DFT results

With r²SCAN, we obtain for AlCuLi2 [#216] a logarithmic average phonon frequency ω_log in r2SCAN of 22.3 meV, a clean-limit London penetration depth (r2SCAN) of 29 nm, a r2SCAN superconducting coherence length in the clean limit of 5702 nm and an electron–phonon coupling constant times mean square phonon energy in r2SCAN of 314 meV². Calculations on SnLi3 [#225] with r²SCAN yield a logarithmic average phonon frequency ω_log in r2SCAN of 14.9 meV, a clean-limit London penetration depth (r2SCAN) of 40 nm, a r2SCAN superconducting coherence length in the clean limit of 1620 nm and an electron–phonon coupling constant times mean square phonon energy in r2SCAN of 277 meV². With r²SCAN, we obtain for Cu4TlS3 [#123] a logarithmic average phonon frequency ω_log in r2SCAN of 8.9 meV, a clean-limit London penetration depth (r2SCAN) of 104 nm, a r2SCAN superconducting coherence length in the clean limit of 2575 nm and an electron–phonon coupling constant times mean square phonon energy in r2SCAN of 85 meV². With r²SCAN, we obtain for YScS2 [P-6m2] a logarithmic average phonon frequency ω_log in r2SCAN of 20.7 meV and an electron–phonon coupling constant times mean square phonon energy in r2SCAN of 173 meV².